Computed values

| Compound | Space group | Theory | Result |
|---|---|---|---|
| LiGaO2 | Pna21 | PET-OMat-S (machine-learned potential) | volume of the conventional unit cell 178.6 Å³; number of formula units Z 4 |
| Mg1 O7 Zn6 | #12 | DFT-PBEsol | volume of the conventional unit cell 271.6 Å³; number of atoms in the cell 28 |